DFT results

We ran DFT-r2SCAN on Zr5Ge3 (I4/mcm, no. 140) and found that its reflectance (450 nm) is 43 %, its reflectance (550 nm) is 47 %, its reflectance (633 nm) is 48 % and its reflectance (650 nm) is 49 %.
When Zr2RuZn3 (R-3m, no. 166) is calculated with DFT-r2SCAN, the reflectance (450 nm) is 53 %, the reflectance (550 nm) is 56 %, the reflectance (633 nm) is 56 % and the reflectance (650 nm) is 55 %.